Q: What does r2SCAN give for TiW2Si2C5 (space group R3m) (+1% [0001] uniaxial strain)?
A: The min. optical phonon freq. at Γ (imag. as negative) is 50.98 1/cm.

Q: What does r2SCAN give for Al2ZnAg4 (space group R-3m)?
A: The position of the reflectivity dip is 520 nm and the R at the reflectance dip is 56 %.

Q: What does r2SCAN+U+rVV10 give for KMgFe2Cl8 (space group C2/m)?
A: The n(K 3p) per atom summed over filled states is 6.0, the centre of gravity of the occupied K 3p states with respect to the Fermi energy is -12.81 eV, the n(Fe 3d) per atom summed over filled states is 5.9, the centre of gravity of the occupied Fe 3d states with respect to the Fermi energy is -5.56 eV, the n(Cl 3p) per atom summed over filled states is 5.6 and the centre of gravity of the occupied Cl 3p states with respect to the Fermi energy is -2.99 eV.

Task: estimate the HSE06 result for Mo2LaLiO8 (space group I-4).
Answer: calculated E_g^dir 5.00 eV and calculated E_g^SOC 4.98 eV